DFT results

- half-Heusler TiPtGe in F-43m: GGA-PBE cell volume 215.7 Å³, number of atoms in the cell 12
- Ag1 Fe1 O3 in P4/mbm: r²SCAN cell volume 102.9 Å³, number of formula units Z 2
- Mg1 P4 Zr3 in Pm-3m: r²SCAN cell volume 149.4 Å³, number of formula units Z 1, volume per atom 18.67 Å³
- Bi3GaSe6 in I41/amd: r²SCAN+rVV10 cell volume (Z = 8) 2359 Å³, volume per atom 29.49 Å³
- La1 Li1 Tl1 in P-62m: r²SCAN cell volume 248.9 Å³, number of formula units Z 3
- Mg1 O3 Si1 in C2/m: rigid-ion Morse (force field) cell volume 189.9 Å³, number of formula units Z 4, volume per atom 9.497 Å³
- Br4 I2 Np1 Rb2 in I4/mmm: r²SCAN+U cell volume (18 atoms) 729.5 Å³
- Ag8 La1 Te6 in R-3: MACE-MPA-0 (machine-learned potential) cell volume (hexagonal axes, Z = 3) 1302 Å³
- TiNb in P4/mmm: r²SCAN cell volume (2 atoms) 34.98 Å³
- Be1 S2 Zn1 in R3m: AM05 cell volume (hexagonal axes, Z = 3) 202.7 Å³
- Ag1 Bi1 Eu1 in P6_3/mmc: PET-OMat-S (machine-learned potential) cell volume 174.7 Å³, number of formula units Z 2
- In7 Pd2 Sn3 in P3m1: PET-OMat-S (machine-learned potential) cell volume (12 atoms) 315.5 Å³